Computed values

Task: estimate the r²SCAN result for V2Mo3Cr (Cmmm).
Answer: E<sub>f</sub> -0.04 eV per atom

Q: What does r²SCAN give for hexagonal AlB (#187)?
A: The E<sub>f</sub> is -0.02 eV per atom.

Task: estimate the r²SCAN result for a-Si-K-O (cation ratio Si:K = 95:5) (remark: a learned potential made the glass).
Answer: static dielectric constant 4.089

Task: estimate the r²SCAN result for rhombohedral HgCd<sub>4</sub>S<sub>5</sub> (#160) (remark: the crystal is unstable).
Answer: energy change ΔE on losing sulfur as a solid 0.39 eV per S atom

Q: What does r²SCAN give for monoclinic Mg<sub>2</sub>ZnCdTe<sub>4</sub> (#6)?
A: The mean electronic dielectric constant ε<sub>∞</sub> is 6.108 and the orientationally averaged refractive index in the long-wavelength limit is 2.471.

Task: estimate the GGA-PBEsol result for Fr2NiH2F2 (Fmmm).
Answer: atomic volume 23.3 Å^3/atom

Task: estimate the r²SCAN result for calcium dissolved at low concentration in epsilon-Cu<sub>3</sub>Sn (#59) (remark: it replaces Sn; with a chemical potential of 0.0 eV for the replaced atom).
Answer: heat of solution with respect to the pure elemental solute 0.10 eV

Q: What does r2SCAN+rVV10 give for triclinic Nb<sub>2</sub>OTe<sub>4</sub>Cl<sub>10</sub> (#2)?
A: The O quadrupolar coupling constant C<sub>Q</sub> (absolute value) is 0.673 MHz and the highest O NQR frequency is 0.192 MHz.

Q: What does r2SCAN+U give for tetragonal K<sub>3</sub>V<sub>2</sub>Br<sub>2</sub>F<sub>5</sub> (#139)?
A: The atomic volume is 18.4 Å^3/atom.

Q: What does r²SCAN give for K5TaO4Cl2 (Amm2)?
A: The atomic volume is 23.1 Å^3/atom.

Task: estimate the r²SCAN result for orthorhombic Ni<sub>5</sub>Sn (#65).
Answer: total magnetic moment per atom 0.34 Bohr magnetons per atom

Task: estimate the r²SCAN result for monoclinic Pd<sub>2</sub>Cu<sub>5</sub>Au<sub>5</sub> (#12).
Answer: Pd 4d PDOS per atom integrated over occupied states 9.5, DOS-weighted average of E − E<sub>F</sub> over occupied Pd 4d states -2.58 eV, Cu 3d PDOS per atom integrated over occupied states 9.8, DOS-weighted average of E − E<sub>F</sub> over occupied Cu 3d states -2.42 eV, Au 5d PDOS per atom integrated over occupied states 9.7 and DOS-weighted average of E − E<sub>F</sub> over occupied Au 5d states -4.63 eV

Q: What does r2SCAN+U give for triclinic Li<sub>5</sub>Cu<sub>3</sub>Ti<sub>3</sub>GeO<sub>12</sub> (#2)?
A: The total magnetic moment per atom is 0.00 Bohr magnetons per atom.

Task: estimate the r2SCAN shifted to the HSE06 gap result for orthorhombic Tb<sub>2</sub>HfS<sub>5</sub> (#62).
Answer: index of refraction along a at a wavelength of 589 nm 2.97, n (E ∥ b, λ = 589 nm) 3.04 and RI at 589 nm (along c) 2.97

Q: What does HSE give for P on Si's site in CaTiSiO5 (C2/c) (remark: further charges may be stable)?
A: The (0/+1) donor level above the valence band is 4.11 eV and the (0/+1) donor level below the conduction band is 0.58 eV.

Q: What does r2SCAN+rVV10 give for SrPtAuBi2 (P21/m)?
A: The C<sub>abs</sub>/V of a small sphere in water (400–700 nm) is 18 μm²/μm³ and the C<sub>abs</sub>/V of a small sphere in water (700–1350 nm) is 7.3 μm²/μm³.